Simulation summary

r2SCAN+rVV10 gives triclinic C8H15N3O2S (P-1) an average Bader volume of C of 8.2 Å³, an average Bader volume of H of 5.4 Å³, an average Bader volume of O of 16.2 Å³, an average Bader volume of N of 12.8 Å³ and an average Bader volume of S of 30.6 Å³.

PBEsol predicts that Hg2Ag3 (C2/m) has a bulk modulus K of 99 GPa.

r²SCAN gives tetragonal BaMgZn3 (P4_2/mmc) a real part of the dielectric function at 633 nm of -6.8 and an imaginary dielectric function ε_2(633 nm) of 19.

r2SCAN+rVV10 predicts that LiCdInSe3 (Cm) has an effective mass of holes in the b direction of 0.36 m0, an effective mass of holes in the c direction of 1.1 m0 and an effective hole mass m_h along the reciprocal axis a* of 10 m0.

r²SCAN gives MgPdBi (F-43m) a DOS at E_F with SOC of 0.34 per eV per atom.

r²SCAN gives triclinic LiCeCuCl6 (P-1) a Cu–Cl nearest-neighbor distance of 2.36 angstrom, a Li–Cl nearest-neighbor distance of 2.44 angstrom and a Ce–Cl nearest-neighbor distance of 2.66 angstrom.

MACE-MPA-0 (machine-learned potential) gives triclinic Bi2Sb4O8Se (P-1) (lattice parameters set to Bi2Sb4O8S values) (remark: without LO-TO splitting) a highest-frequency Γ mode without LO–TO splitting of 644 1/cm.

r²SCAN predicts that tetragonal Mg4RhZn (I4/mcm) has a ratio of absorption cross-section to particle volume for a small sphere suspended in water at wavelengths of 400 to 700 nm of 20 μm²/μm³ and a ratio of absorption cross-section to particle volume for a small sphere suspended in water at wavelengths of 700 to 1350 nm of 4.3 μm²/μm³.